Simulation summary

With DFT-r2SCAN, we obtain for cubic CrC (No. 225) (NM calculation) an atomic volume of 8.3 Å³/atom.
Calculations on orthorhombic FrCuPuTe3 (No. 63) with r2SCAN+rVV10 yield an E above hull of 0.0 meV/atom, a mass density of 7.12 g/cm³ and an E_form (SOC) of -1.011 eV atom⁻¹.
Calculations on monoclinic BiVO3F (No. 14) with r2SCAN+U yield an average spin moment per V atom including induced moments of 1 μ_B.
With r2SCAN+U, we obtain for AgMo3O6(PO4)2 (P21/m) a T_CW of -1.9 K.
With DFT-r2SCAN, we obtain for monoclinic BaCaGeS4 (No. 11) a CBM effective mass of 0.85 m_0.
With r2SCAN with HSE06 band edges, we obtain for In vacancy in Ba2InTaO6 (Fm-3m) (in the growth that favours it most) a formation energy (charge 0, Fermi level at VBM) of 4.65 eV and a formation energy (charge -3, Fermi level at VBM) of 8.22 eV.
Calculations on orthorhombic Ca2Cu3As4 (No. 72) with DFT-r2SCAN yield a bulk resistivity times mean free path along the axis where the product is largest of 32.4 ×10⁻¹⁶ Ω m².
Calculations on trigonal Ru2IrO6 (No. 164) with r2SCAN+SOC yield an average DOS within approximately ±0.2 eV of the Fermi level of 0.359 states/eV per atom.
With DFT-r2SCAN, we obtain for SrCu2F6 (C2/m) a formation energy of -2.61 eV atom⁻¹.
Calculations on tetragonal Ag2CdSiTe4 (No. 121) with r2SCAN+rVV10 (remark: without LO-TO splitting) yield an ω_max(Γ) of 352 cm-1.
Calculations on monoclinic Pb(NH3)2Br2 (No. 12) with r2SCAN+rVV10 yield a lead electric field gradient (V_zz) of -12.0 ×10²¹ V/m², a Pb-site field-gradient asymmetry parameter of 0.45, a nitrogen electric field gradient (V_zz) of -6.51 ×10²¹ V/m², a N-site field-gradient asymmetry parameter of 0.03, an unsigned quadrupole coupling constant (QCC) of N of 3.22 MHz and a highest pure quadrupole resonance frequency of nitrogen of 2.44 MHz.
Calculations on cubic MnZrF6 (No. 225) (+1% biaxial strain in (001), no Poisson relaxation) with PET-OMat-S (machine-learned potential) yield a lowest zone-center optical phonon frequency (negative if imaginary) of 44.99 cm-1.
Calculations on Gd4Zr3O12 (P1) with DFT-r2SCAN yield a root-mean-square displacement of oxygen atoms along a at 298 K of 0.076 angstrom, an rms vibrational amplitude of O in the b direction at 298 K of 0.080 angstrom and an rms vibrational amplitude of oxygen in the c direction at 298 K of 0.083 angstrom.
With r2SCAN+rVV10, we obtain for tetragonal CsGe2Cl5 (No. 140) a CBM effective mass of 0.49 m_0.
Calculations on tetragonal Zn2AuAl (No. 123) (cell parameters taken from Ag2AuAl) with MACE-MPA-0 (machine-learned potential) yield a C11 of 50.89 GPa, a C12 of 54.49 GPa, a C13 of 45.91 GPa, a C33 of 81.28 GPa and a C44 of 0.62 GPa.
Calculations on InAl4Sb5 (Imm2) with r2SCAN and r2SCAN+rVV10 (remark: signs depend on the cell's orientation) yield an ionic contribution to the electro-optic coefficient r42 of 0.59 pm/V, an ionic contribution to the electro-optic coefficient r23 of 0.62 pm/V, an ionic contribution to the electro-optic coefficient r51 of -0.52 pm/V, an ionic contribution to the electro-optic coefficient r13 of -0.67 pm/V and an ionic contribution to the electro-optic coefficient r33 of -0.02 pm/V.
With DFT-r2SCAN, we obtain for tetragonal Nb2AlSb3 (No. 115) a shear elastic modulus of 85.1 GPa, a Young's modulus of 207 GPa, a Poisson ratio of 0.22, a mass density of 7.81 g/cm³, a bulk modulus −V(∂P/∂V) of 122 GPa and a universal elastic anisotropy index of 0.19.
With r2SCAN+rVV10, we obtain for hexagonal ZnTe (No. 181) an avg. on-site spring constant k of Zn of 74 N/m and an avg. on-site spring constant k of Te of 115 N/m.
Calculations on monoclinic AgCuV2O6 (No. 15) with DFT-HSE06 yield a calculated min. direct gap of 2.00 eV and a calculated band-gap energy (incl. SOC) of 1.98 eV.
With DFT-r2SCAN, we obtain for tetragonal Hf2NiRuSb2(101) surface (No. 122) (HfSb-terminated, with Ru, HfSb and Ru beneath, from the bulk band edges) a surface electron affinity of 3.66 eV.
Calculations on the hydrogen interstitial in natrotantite (Na2Ta4O11) with DFT-HSE06 yield a (+/-) thermodynamic transition level above the valence band edge of 4.23 eV and a (+/-) thermodynamic transition level below the conduction band edge of 0.79 eV.
With DFT-r2SCAN, we obtain for rhombohedral Ca2Ni6SiP (No. 166) a 450 nm reflectance of 53 %, a 550 nm reflectance of 58 %, a 633 nm reflectance of 61 % and a 650 nm reflectance of 61 %.
Calculations on In2AlSb3 (Fmmm) with DFT-PBEsol yield an atomic volume of 26.1 Å³/atom.
With r2SCAN with HSE06's opening, we obtain for the amorphous SiO2/largely crystalline HfO2 stack with an Ce–Po oxide layer, 50% Ce and 50% Po (remark: a learned potential made the glass) a calculated slab E_g of 2.635 eV.